First-principles data

compound & space group & case & functional & result \\
\hline
RhC$_{6}$N$_{6}$H$_{3}$ & #162 & +2.4% biaxial strain in the (0001) plane, other dimensions held & HSE06+BSE & lowest bright exciton energy 5.941 eV; real part of the complex refractive index at 589 nm with excitonic effects 1.750 \\
RhF$_{3}$ & #167 & - & HSE06+BSE & lowest bright exciton energy 2.936 eV \\